At the DFT (r2SCAN) level, tetragonal Mg15Ni2 intermetallic (I4/mmm, #139) shows a cell volume V (Z = 2) of 706.2 Å³.

At the MACE-MPA-0 (machine-learned potential) level, rhombohedral K2ClBr (R-3m, #166) shows a unit cell volume (hexagonal axes) of 420.9 Å³ and a number of formula units Z of 3.

According to r2SCAN+D3, orthorhombic CaCl2 (Pnnm, #58) has a unit cell volume of 164.5 Å³ and a number of atoms in the cell of 6.

At the DFT (r2SCAN) level, orthorhombic nickel iridium germanide NiIrGe2 (Pmn21, #31) shows a cell volume V of 116.8 Å³ and a number of atoms in the cell of 8.

At the MACE-MPA-0 (machine-learned potential) level, monoclinic Al7BSb4As4 (Pm, #6) shows a volume of the conventional unit cell (Z = 1) of 404.5 Å³.

At the DFT (LDA) level, rhombohedral lutetium indium oxide Lu3InO6 (R-3, #148) shows a volume of the unit cell (hexagonal axes) of 792.6 Å³, a number of formula units Z of 6 and a volume per atom of 13.21 Å³.

At the DFT (r2SCAN) level, ZrTaGe2 (R-3m) shows a unit cell volume (hexagonal axes, 12 atoms) of 228.8 Å³.

According to DFT (r2SCAN), tetragonal strontium indium germanide Sr5InGe2 (I4/mcm, #140) has a unit cell volume (32 atoms) of 1130 Å³ and a volume per atom of 35.31 Å³.